DFT results

Calculations on monoclinic P$_{3}$S$_{2}$SeY$_{6}$ in C2/m, No. 12 with r²SCAN yield a stiffness coefficient c$_{11}$ of 200 GPa, a stiffness coefficient c$_{12}$ of 31.2 GPa, a stiffness coefficient c$_{13}$ of 35.5 GPa, a stiffness coefficient c$_{22}$ of 170 GPa, a stiffness coefficient c$_{23}$ of 73.3 GPa and a stiffness coefficient c$_{33}$ of 161 GPa.
With r²SCAN, we obtain for tetragonal InIrRhZr in I$\bar{4}$m2, No. 119 a bulk modulus B$_{0}$ of 197 GPa.
With r²SCAN+rVV10, we obtain for the RuB$_{2}$(001)/monoclinic ZrO$_{2}$(110) interface a shortest film–substrate distance of 2.05 angstrom and a potential step due to the interface dipole of -0.129 eV.
With r²SCAN, we obtain for Mg2NiCuGa4 in Amm2 a ΔE$_{f}$ of -0.27 eV/atom.
Calculations on OsOI2 in Immm with HSE06+D3(BJ) (remark: without LO-TO splitting) yield an ω$_{max}$(Γ) of 828 cm^-1.
With r²SCAN, we obtain for rhombohedral AuRh$_{2}$Y$_{4}$ in R$\bar{3}$m, No. 166 an unscreened Drude ħω_p of 4.01 eV, a lowest unscreened intraband plasma energy over electric-field directions of 3.80 eV, a first (lowest) plasmon energy of 11.31 eV, a quasi-static Q$_{LSPR}$ (−ε$_{1}$/ε$_{2}$) at 633 nm of 0.33, a solar absorptance at zero transmittance of 44 % and a VLT (10 nm film) of 38 %.
Calculations on tetragonal Al$_{2}$PtRh in P4/mmm, No. 123 with r²SCAN yield a CIE 1976 lightness of 74, a CIELAB red-green coordinate a* of 6, a CIELAB b* of 9 and a CIELAB chroma C* of 11.
Calculations on rhombohedral Cu$_{2}$Ni$_{15}$Y$_{2}$ in R$\bar{3}$m, No. 166 with r²SCAN yield a magnetic moment per atom of 0.36 μ_B/atom.
Calculations on amorphous Si28Se72 with r²SCAN+rVV10 (remark: a learned potential made the glass) yield a density ρ of 3.472 g/cm³, a Young modulus of 12.759 GPa, a mean number of nearest neighbours of 2.563, an average bond length of 2.300 angstrom and a formation energy per atom (E$_{form}$) of -0.334 eV/atom.
With PBEsol, we obtain for PbCdSn2Sb4 in I-4 a wavenumber of the lowest-lying optical phonon at the Brillouin zone centre (negative if imaginary) of 16.41 cm^-1.
With r²SCAN, we obtain for tetragonal ErRh2Si2 in I4/mmm a superconducting critical temperature T$_{c}$ at μ* = 0.10 without 4f magnetic moments of 0.30 K and a superconducting critical temperature T$_{c}$ at μ* = 0.16 without 4f magnetic moments of 0.00 K.
Calculations on the TiW(110) [bcc (110)]/ZnSe(110) interface with r²SCAN+rVV10 (remark: this method failed a lab check: work of separation) yield a separation work of 2.17 J/m2.
With r²SCAN, we obtain for tetragonal CrPd$_{14}$Te in P4/mmm, No. 123 a ΔE$_{f}$ of -0.10 eV/atom.
With r²SCAN+rVV10, we obtain for K2NaIrCl6 in I4/m a conduction-band effective mass of 1.10 m₀.
Calculations on mobile holes (h⁺) in monoclinic Au$_{3}$P$_{11}$ in Cm, No. 8 with r²SCAN+SOC (remark: The undoped crystal's own electrons and holes change the coefficient by 10 μV/K or more up to 10¹⁸ per cm³ at 900 K, and the second set's often at heavier doping and lower temperature too. Those values hang on the gap, and on giving electrons and holes the same relaxation time. r2SCAN usually makes a gap too narrow. HSE06 gives these bands a gap of 1.06 eV) yield a Seebeck coefficient S at T = 900 K and doping concentration 1e+18 cm⁻³ of 248 uV/K, a Seebeck coefficient S at T = 900 K and doping concentration 1e+19 cm⁻³ of 304 uV/K, a Seebeck coefficient S at T = 900 K and doping concentration 1e+20 cm⁻³ of 145 uV/K and a Seebeck coefficient S at T = 900 K and doping concentration 1e+21 cm⁻³ of 84 uV/K.
With LDA, we obtain for Mg2Cd2ZnTe5 in R3m a conduction-band effective mass of 0.09 m₀.